Computed values

Q: What does r2SCAN+rVV10 with HSE06 band edges give for a V_Bi center in orthorhombic bismuth sulfide (4c position, (x, y, z) = (0.01, 0.25, 0.17), growth chemical potentials minimizing the defect's E_form)?
A: The formation energy (charge -3, Fermi level at VBM) is 4.50 eV.